{"compound": "monoclinic cupric oxide", "space_group": "C2/c, No. 15", "system": "temperature: 100", "method": "r2SCAN+U", "remark": "without scattering by spins", "lattice thermal conductivity in its best direction at 100 K by the Boltzmann equation in r2SCAN+U [W/(m K)]": 310.93, "mean lattice thermal conductivity with one isotope of each element at 100 K by the Boltzmann equation in r2SCAN+U [W/(m K)]": 289.09, "lattice thermal conductivity along a at 100 K by the Boltzmann equation in r2SCAN+U [W/(m K)]": 305.56, "lattice thermal conductivity along b at 100 K by the Boltzmann equation in r2SCAN+U [W/(m K)]": 264.60, "lattice thermal conductivity along c at 100 K by the Boltzmann equation in r2SCAN+U [W/(m K)]": 144.11}